DFT results

Formula & Space group & System & Theory & Remark & Result & measured \\
\hline
NiPd3Sb12 & R-3 & - & r2SCAN+rVV10 & - & plasma frequency 3.57 eV; rms Fermi velocity 4.71 ×10⁵ m/s; resistivity times mean free path 19.5 ×10⁻¹⁶ Ω m²; lowest plasma frequency 3.48 eV; highest plasma frequency 3.62 eV; resistivity times mean free path along best axis 19.2 ×10⁻¹⁶ Ω m² & - \\
SrY3Mg4 & P4/mmm & - & r2SCAN & - & colour CIELAB (L*) 77; colour CIELAB (a*) 2; colour CIELAB (b*) 2; colour CIELAB (C*) 3 & - \\
CsPO2 & P3_121 & - & PBEsol & - & elastic Debye temperature 182.7 K & - \\
Pt7Mn3 & C2/m & - & r2SCAN & - & elastic constant (C11) 316 GPa; elastic constant (C12) 181 GPa; elastic constant (C13) 134 GPa; elastic constant (C22) 287 GPa; elastic constant (C23) 166 GPa; elastic constant (C33) 336 GPa & - \\
Ni2Co & C2/m & - & PBEsol & - & density of states within about 0.2 eV of the Fermi level 1.069 states/eV per atom; spin polarisation near the Fermi level -71.02 %; largest spin moment on one atom 1.661 μB & - \\
TiMnTe4 & C2/m & - & r2SCAN+rVV10 & - & bulk modulus 33 GPa & - \\
Cu2HgBr6 & C2/c & - & r2SCAN+U+rVV10 & - & sizes of spin moments (with spin-orbit coupling, Cu) 0.46 μB & - \\
AuSrSi3 & I4mm & - & r2SCAN & - & states at the Fermi level per eV per atom of its element (Sr 4d) 0.12; states at the Fermi level per eV per atom of its element (Au 5d) 0.066; states at the Fermi level per eV per atom of its element (Si 3p) 0.25 & - \\
AlSc3Si2 & Immm & - & r2SCAN & - & states at the Fermi level per eV per atom of its element (Sc 3d) 0.87; states at the Fermi level per eV per atom of its element (Al 3p) 0.15; states at the Fermi level per eV per atom of its element (Si 3p) 0.12 & - \\
Na2KCsTe2 & P-3m1 & - & PBEsol & - & hole mass (harmonic mean over directions) 0.609 m_e; shear modulus (Hill average) 10.64 GPa; Young's modulus (Hill average) 26.04 GPa; elastic constant C11 36.68 GPa; elastic constant C12 10.88 GPa & - \\
MnZn2SiO6 & P2_1 & - & HSE06 & - & sizes of the largest moments within atomic spheres (Mn) 2.68 μB & - \\
Cu on GaN(000-1) & - & - & r2SCAN with HSE06 band edges & this method failed its lab check & electron barrier 2.39 eV; hole barrier 0.76 eV & Cu on GaN: Schottky barrier for electrons = 1.13 eV (film, 5e+17 carriers per cm³, 298 K, n-type, sputtered Cu, ideality factor 1.2, zero-bias barrier, I-V) \\
Sc2SrS4 & Pnma & Sm incorporated on the Sr sublattice, in the growth that favours it most & r2SCAN with HSE06 band edges & - & formation energy with Fermi level in mid gap -0.76 eV & - \\
Hf4C2BiS & P-6m2 & - & r2SCAN & - & mean Bader charge (Hf) 1.74 e; mean Bader charge (C) -2.30 e; mean Bader charge (Bi) -0.95 e; mean Bader charge (S) -1.43 e & - \\
Rb2CrVS4 & C2/c & - & r2SCAN+rVV10 shifted to the HSE06 gap & - & refractive index at 589 nm (at 4° from c) 2.04; refractive index at 589 nm (nearly perpendicular to the bc plane) 2.11; refractive index at 589 nm (along b) 3.08 & - \\
In6Au4Sr & I-42m & - & r2SCAN & - & mean Bader charge (Sr) 1.43 e; mean Bader charge (Au) -1.05 e; mean Bader charge (In) 0.46 e & - \\
Cs2KScAt6 & Fm-3m & - & r2SCAN+rVV10 & - & electrons per atom (filled shells, At 6p) 5.5; band centre from the valence band top (filled shells, At 6p) -1.30 eV & - \\
IrNb9S20 & P-1 & - & HSE06 & - & calculated band gap 0.00 eV & - \\
CdHfP2O8 & C2/m & - & r2SCAN & - & field gradient Vzz (Cd) -18.3 ×10²¹ V/m²; field gradient's asymmetry (Cd) 0.36; field gradient Vzz (Hf) -19.4 ×10²¹ V/m²; field gradient's asymmetry (Hf) 0.15; quadrupole coupling size (Hf) 1583 MHz; highest NQR line (Hf) 338 MHz & - \\
AlCu2Ca2 & Immm & - & r2SCAN & - & states at the Fermi level per eV per atom of its element (Ca 3d) 0.35; states at the Fermi level per eV per atom of its element (Cu 3d) 0.082; states at the Fermi level per eV per atom of its element (Al 3p) 0.71 & - \\
GaCuBaF6 & C2 & - & r2SCAN & - & electron mass (at 15° from the normal to the bc plane) 0.57 m_e; electron mass (along b) 0.70 m_e; electron mass (at 15° from c) 0.75 m_e & - \\
monoclinic AlNbO4 & C2/m & W on Nb's site & HSE06 & - & transition level above valence band (+1/0) 3.31 eV; transition level below conduction band (+1/0) 1.36 eV & - \\
SnZr2Mg & I4/mmm & - & r2SCAN & - & reflectance (450 nm) 46 %; reflectance (550 nm) 48 %; reflectance (633 nm) 48 %; reflectance (650 nm) 48 % & - \\
ZnAg2SiO4 & Pc & neutral Zn monovacancy, Zn-rich & r2SCAN & - & unrelaxed formation energy 6.54 eV; change of net moment 0.0 μB & - \\
D8m Cr5Si3 & - & - & MACE-MPA-0 (a learned potential that was trained on PBE), at its own relaxed structure and not DFT's & - & energy of formation -0.31 eV/atom & formation enthalpy = -0.35 eV/atom \\
Np2LiRbSe4 & Cmcm & - & r2SCAN+rVV10 & - & energy above hull 0.0 meV/atom; cohesive energy 4.64 eV/atom; density 6.46 g/cm³; formation energy with spin-orbit coupling -1.659 eV/atom & - \\
Pd2CaSi3 & C2/m & - & r2SCAN & - & mean Bader charge (Ca) 1.40 e; mean Bader charge (Pd) -0.91 e; mean Bader charge (Si) 0.14 e & - \\
Nd2(CN2)3 & C2/m & - & r2SCAN+rVV10 & - & largest acousto-optic figure of merit for longitudinal sound 7.36 10⁻¹⁵ s³/kg; largest Brillouin figure n⁷p²/ρv 518.6 10⁻⁹ m² s/kg; change of the mean refractive index with pressure 5.97 10⁻³ per GPa; largest stress-optic coefficient 16.7 per TPa & - \\
AlCuPdHf & F-43m & - & r2SCAN & - & states at the Fermi level 0.36 per eV per atom & - \\
In4AgNi & P4/mmm & - & BLYP & - & volume 25.1 Å³/atom & - \\
Mg4HgSSe4 & R3m & - & PET-OMAD-S (machine-learned potential) & - & volume 25.9 Å³/atom & - \\
Na12Si3N8 & C2 & - & HSE06 & - & calculated least direct gap 1.70 eV & - \\